Compound; Space group; Method; Remark; Result
amorphous C45N26Si21H8 (2.887 g/cc); -; r2SCAN+rVV10; a learned potential made the glass; "Young's modulus (Y) 291.994 GPa; CN_avg 3.392; average distance between bonded atoms 1.626 angstrom; formation energy per atom -0.166 eV per atom; mean normal stress (positive in compression) 7.521 GPa"
BaSe2 (barium diselenide); C2/c, #15; r2SCAN+rVV10; -; Young's modulus (Y) 34 GPa
amorphous C91H9 (3.464 g/cc); -; r2SCAN+rVV10; a learned potential made the glass; "Young's modulus (Y) 980.042 GPa; CN_avg 3.898; average distance between bonded atoms 1.502 angstrom; formation energy per atom 0.581 eV per atom; mean normal stress (positive in compression) 43.599 GPa"
amorphous N36H30B18Si16 (2.708 g/cc); -; r2SCAN+rVV10; a learned potential made the glass; "Young's modulus (Y) 246 GPa; average distance between bonded atoms 1.646 angstrom; formation energy per atom -0.636 eV per atom; mean normal stress (positive in compression) 10 GPa"
amorphous C65B35 (3.013 g/cc); -; r2SCAN+rVV10; a learned potential made the glass; "Young's modulus (Y) 585.907 GPa; CN_avg 4.218; average distance between bonded atoms 1.597 angstrom; formation energy per atom 0.505 eV per atom; mean normal stress (positive in compression) 17.842 GPa"
amorphous B65N35 (2.160 g/cc); -; r2SCAN+rVV10; a learned potential made the glass; "Young's modulus (Y) 209.745 GPa; CN_avg 3.750; average distance between bonded atoms 1.593 angstrom; formation energy per atom -0.529 eV per atom; mean normal stress (positive in compression) -0.739 GPa"
amorphous Si64C36 (2.618 g/cc); -; r2SCAN+rVV10; a learned potential made the glass; "Young's modulus (Y) 197.066 GPa; average distance between bonded atoms 2.058 angstrom; formation energy per atom 0.249 eV per atom; mean normal stress (positive in compression) -5.315 GPa"
amorphous H38Si34N28 at 1.779 g/cm³; -; r2SCAN+rVV10; a learned potential made the glass; "Young's modulus (Y) 48.466 GPa; average distance between bonded atoms 1.783 angstrom; formation energy per atom -0.525 eV per atom; mean normal stress (positive in compression) -0.816 GPa"
amorphous Si43H27N19C11 at 2.279 g/cm³; -; r2SCAN+rVV10; a learned potential made the glass; "Young's modulus (Y) 120.609 GPa; average distance between bonded atoms 1.952 angstrom; formation energy per atom -0.264 eV per atom; mean normal stress (positive in compression) 0.683 GPa"